Calculated properties

R3̄c AlF₃(011̄2)/Fm3̄m TaC(100) interface by r2SCAN+rVV10 (remark: this method missed its lab check) → static dielectric constant ε_⊥ of the film perpendicular to its plane 4.87
P2₁/c La₂SiO₅(010)/Fm3̄m Pt(111) interface, which rearranged by r2SCAN+rVV10 (remark: this method missed its lab check) → static dielectric constant ε_⊥ of the film perpendicular to its plane 14.7
P4/nmm BiOCl(001)/P6̄m2 WC(101̄0) interface by r2SCAN+rVV10 (remark: this method missed its lab check) → static dielectric constant ε_⊥ of the film perpendicular to its plane 11.8